| formula | symmetry | observed | theory | vibrational entropy S_vib at T = 50 K [J/(mol K)] | vibrational entropy S_vib at T = 100 K [J/(mol K)] | vibrational entropy S_vib at T = 200 K [J/(mol K)] | vibrational entropy S_vib at T = 298 K [J/(mol K)] | vibrational entropy S_vib at T = 600 K [J/(mol K)] | vibrational entropy S_vib at T = 1000 K [J/(mol K)] |
|---|---|---|---|---|---|---|---|---|---|
| Ba3Al2S6 | C2/c | - | r²SCAN+rVV10 | 48 | 130 | 263 | 356 | 538 | 675 |
| Na2SiO3 | Cmc21 | standard entropy = 114 J/(mol K) (rhombic, 298 K) | DFT-r2SCAN | 5.4 | 25.2 | 72.0 | 111.6 | 197.4 | 268.8 |